Calculated properties

Within r²SCAN, Ca3Pt2Si4 [C2/m] is found to have an interband ε2 at 0.5 eV of 22, an interband ε2 at 0.75 eV of 25, an interband ε2 at 1 eV of 22, an interband ε2 at 1.25 eV of 12, an interband ε2 at 1.5 eV of 10 and an interband ε2 at 2 eV of 13.
Within HSE06, a neutral Si vacancy (VSi) in Au6Si [P4/mmm] (28 atoms per supercell) is found to have a DOS within ~0.4 eV of EF of 0.244 states/eV per atom.
Within r²SCAN, CoCuGe4La2 [Amm2] is found to have a net magnetic moment μ of 0.00 Bohr magnetons per atom.
AsCl2PTe2 [Pm] was studied in HSE06+D3, where its mean atomic volume equals 27.1 Å³/atom.
BaCoLaSe4 [I4mm] was studied in PBEsol, where its bulk modulus B equals 55 GPa.
Within r²SCAN with HSE06 band edges, Si (110) with a Pb overlayer is found to have an n-type Schottky barrier of 0.71 eV and a p-type Schottky barrier of 0.41 eV. Measurements on Pb on Si find a Schottky barrier for electrons of 0.7 eV (single crystal, film, (111) face, epitaxial, (7x7) interface, capacitance-voltage) and a Schottky barrier for holes of 0.55 eV (300 K).
KBS2O8 [P4/ncc] was studied in r²SCAN, where its mean atomic volume equals 12.6 Å³/atom.
CoFe10VY [Imm2] was studied in r²SCAN, where its saturation magnetization equals 1.64 T and its spin polarisation at the Fermi level equals -35 %.
Hf2Ga [I4/mcm] was studied in r²SCAN, where its bulk modulus B equals 125 GPa.
Within HSE06+D3(BJ), Te2Zr [R-3m] (P = 4.5 GPa) is found to have a lowest zone-center optical phonon frequency (negative if imaginary) of 108.9 1/cm.
C8H9NO6 [Pc] was studied in r²SCAN+rVV10, where its electric field gradient Vzz at N equals 2.03 ×10²¹ V/m², its asymmetry parameter η of the N EFG tensor equals 0.92, its size of the N NMR quadrupolar coupling CQ equals 1.00 MHz and its highest N NQR frequency equals 0.982 MHz.
HfZrBi [I4mm] was studied in MACE-MPA-0 (machine-learned potential) (remark: without LO-TO splitting), where its highest-frequency Γ mode without LO–TO splitting equals 141 1/cm.
Fe7Zn [I4/mmm] was studied in r²SCAN, where its local magnetic moment on Zn equals -0.09 Bohr magnetons.
The (100) surface plane of Be2Dy2GeO7 [P-421m] (O termination above Dy) was studied in r²SCAN, where its surface energy per unit area equals 1.32 J m-2.
C14H15N3O3 [P-1] was studied in r²SCAN+rVV10, where its ⟨q_Bader⟩(C) equals 0.26 e, its ⟨q_Bader⟩(H) equals 0.21 e, its ⟨q_Bader⟩(O) equals -1.24 e and its ⟨q_Bader⟩(N) equals -1.02 e.
Within r²SCAN+rVV10, OSnSrTe [Pnma] (evaluated at temperature T = 300 K) is found to have a phonon thermal conductivity of 1.2 W m-1 K-1, a lattice thermal conductivity without isotope scattering of 1.3 W m-1 K-1, a lattice thermal conductivity at a crystallite size of 100 nm of 1.0 W m-1 K-1, a lattice thermal diffusivity of 0.84 mm²/s, a CV per unit volume of 1.48 MJ/(m³ K) and a heat-capacity-weighted anharmonic phonon linewidth as a percentage of frequency of 2.9.
The (110) surface plane of GaO6SbSr2 [Fm-3m] (half a plane of O termination above Sr2GaSbO2, from the bulk band edges) was studied in r²SCAN, where its surface ionization potential (IP) equals 7.10 eV.
Within r²SCAN, InO6PuSr [P-31c] is found to have a distance to the convex hull of 124 meV per atom, a cohesion energy of 5.13 eV atom⁻¹, a theoretical density of 6.41 g/cm3 and a formation energy with SOC of -2.479 eV atom⁻¹.
AsBa3P2 [P-62m] was studied in r²SCAN+rVV10, where its net magnetic moment μ equals 0.00 Bohr magnetons per atom.
Within r²SCAN+U, CrNbO4 [I-4m2] is found to have a spin splitting between the valence band edges of 1.51 eV and a spin splitting between the conduction band edges of 0.02 eV.
AgB2Cl8Cs [P-3] was studied in r²SCAN+rVV10, where its electric field gradient Vzz at Cs equals 3.48 ×10²¹ V/m², its asymmetry parameter η of the Cs EFG tensor equals 0.00, its size of the Cs NMR quadrupolar coupling CQ equals 0.289 MHz, its highest Cs NQR frequency equals 0.062 MHz, its electric field gradient Vzz at Ag equals -0.48 ×10²¹ V/m² and its asymmetry parameter η of the Ag EFG tensor equals 0.00.
The (100) surface plane of B8Bi2O15 [P-1] (BiB2O7 termination above BO) was studied in r²SCAN, where its occupied surface-state energy relative to the VBM equals 0.38 eV, its unoccupied surface-state position below the conduction band edge equals 1.00 eV and its mean in-plane tensile surface stress equals -0.2 N/m.
BaK3NaO12W3 [Ia-3] was studied in r²SCAN, where its theoretical minimum direct band gap equals 5.26 eV.
SSeSi [I212121] was studied in PET-OMAD-S (machine-learned potential) (remark: without LO-TO splitting), where its highest-frequency Γ mode without LO–TO splitting equals 521 1/cm.
ordered Cd0.25Hg0.75S0.5Te0.5 [Amm2] was studied in HSE06, where its theoretical minimum direct band gap equals 0.268 eV.
Within PBEsol, a Ge substitutional on Si (GeSi) (next to 4 Mo, 1 Si and 4 Ti) in Mo3Si4Ti2 [P21/c] (substitution level 1/16) is found to have an energy of substitution of 0.55 eV.
Th5PSe4 [I4/m] was studied in r²SCAN, where its theoretical density equals 9.60 g/cm3, its energy above the lowest-energy combination of other phases equals 5 meV per atom, its cohesion energy equals 6.07 eV atom⁻¹ and its Fermi-level density of states equals 0.67 per eV per atom.
Within r²SCAN, ordered In0.75Al0.25N [Cm] is found to have a K/μ of 2.27, a longitudinal wave velocity of 6.25 km/s, a transverse speed of sound of 3.29 km/s, a vm of 3.68 km/s, a Debye temperature θD of 453 K and a minimum phonon thermal conductivity of 1.2 W m-1 K-1.
A complex of a P substitutional on Si and a C substitutional on O (PSi–CO) in α-quartz O2Si was studied in r²SCAN (remark: C_O–P_Si(-1) is lower with its parts further apart), where its (−/0) thermodynamic transition level above the valence band edge equals 4.21 eV.
Within r²SCAN, Pt2PdCo3 [P3m1] is found to have a c13 of 134.8 GPa, a c33 of 347.3 GPa, a c44 of 57.59 GPa, a highest spin magnetic moment among all atomic sites of 2.166 Bohr magnetons, a Poisson's ratio (Voigt–Reuss–Hill average) of 0.326 and a longitudinal wave velocity of the polycrystalline aggregate of 4.819 km/s.
Within r²SCAN, a neutral Mg vacancy (VMg) in Mg2Ni3Pt [P63/mmc] is found to have a change in total cell magnetization due to one vacancy of 0.10 Bohr magnetons.
Ge2NiSiSr [I4mm] was studied in r²SCAN, where its volume-normalized absorption cross section of a small nanosphere in water (400–700 nm) equals 13 μm²/μm³ and its volume-normalized absorption cross section of a small nanosphere in water (700–1350 nm) equals 6.0 μm²/μm³.